Calculated properties

| Formula | Symmetry | Functional | Spin moment of vanadium [μB] |
|---|---|---|---|
| 1T-VSe2 | P-3m1 | GGA-PBEsol | 0.31 |